Simulation summary

Within DFT (r2SCAN), tetragonal GdPuMn$_2$As$_2$O$_2$ (P4mm) is found to have a DOS at E$_F$ of 0.16 per eV per atom.
Within hybrid DFT (HSE06), tetragonal Pd$_2$Te (I4/mmm) is found to have a computed E$_g$^SOC of 0.00 eV.
Within r2SCAN+rVV10, the (101) face of tetragonal CuIn$_2$AsSe$_2$ (I$\bar{4}$m2) (As termination above In and, on the other side, Cu termination above Se) is found to have a mean E$_{surf}$ of 0.66 J m-2 and a mean tensile surface stress τ (in-plane average) of 0.3 N/m.
monoclinic C$_4$H$_{18}$Cl$_4$MnN$_8$O$_4$ (P2$_1$/c) was studied in r2SCAN+rVV10, where its effective mass of electrons along the crystallographic b axis equals 3.3 m_0, its electron m* at 24° relative to [101] equals 5.0 m_0 and its electron m* at 11° relative to [10$\bar{1}$] equals 24 m_0.